Calculated properties

formula & space group & functional & result \\
\hline
LiCoC$_{4}$O$_{4}$ & P$\bar{4}$3m & DFT-r2SCAN & quadrupole coupling size (O) 1.08 MHz; highest NQR line (O) 0.324 MHz \\
LiScAs2O7 & C2 & DFT-r2SCAN & quadrupole coupling size (Sc) 9.19 MHz; highest NQR line (Sc) 1.93 MHz; field gradient Vzz (As) 12.7 ×10²¹ V/m²; field gradient's asymmetry (As) 0.14; quadrupole coupling size (As) 95.3 MHz; highest NQR line (As) 47.8 MHz \\
Ca-La-Au compound CaLaAu & P$\bar{6}$2m & DFT-r2SCAN & quadrupole coupling size (La) 23.9 MHz; highest NQR line (La) 5.09 MHz \\
Cs$_{3}$Na$_{2}$LaF$_{9}$ (cesium sodium lanthanum fluoride) & P$\bar{3}$m1 & DFT-r2SCAN & quadrupole coupling size (La) 30.8 MHz; highest NQR line (La) 6.52 MHz \\
zinc hydrogen sulfate & P2$_{1}$/c & DFT-r2SCAN & quadrupole coupling size (H) 0.208 MHz; highest NQR line (H) 0.164 MHz; field gradient Vzz (S) 3.77 ×10²¹ V/m²; field gradient's asymmetry (S) 0.22; quadrupole coupling size (S) 6.32 MHz; highest NQR line (S) 3.19 MHz \\
AgUVO$_{6}$ (silver uranium vanadium oxide) & P2$_{1}$/c & DFT-r2SCAN & quadrupole coupling size (V) 1.72 MHz; highest NQR line (V) 0.367 MHz \\
MnN & P63/mmc & DFT-r2SCAN & quadrupole coupling size (N) 0.697 MHz; highest NQR line (N) 0.692 MHz \\
MnTiTaO$_{6}$ (manganese titanium tantalum oxide) & P4$_{2}$nm & r²SCAN+U & quadrupole coupling size (Ti) 22.6 MHz; highest NQR line (Ti) 4.40 MHz; field gradient Vzz (Ta) -24.7 ×10²¹ V/m²; field gradient's asymmetry (Ta) 0.41; quadrupole coupling size (Ta) 1892 MHz; highest NQR line (Ta) 398 MHz \\
CsIrZnH6 & P312 & DFT-r2SCAN & quadrupole coupling size (Zn) 33.1 MHz; highest NQR line (Zn) 9.93 MHz; field gradient Vzz (H) 1.27 ×10²¹ V/m²; field gradient's asymmetry (H) 0.26; quadrupole coupling size (H) 0.088 MHz; highest NQR line (H) 0.071 MHz \\
C$_{9}$H$_{11}$CuNO$_{3}$ & P$\bar{1}$ & r²SCAN+rVV10 & quadrupole coupling size (Cu) 37.0 MHz; highest NQR line (Cu) 18.8 MHz \\
InBrCl$_{4}$ & C2/c & r²SCAN+rVV10 & quadrupole coupling size (Br) 977 MHz; highest NQR line (Br) 489 MHz \\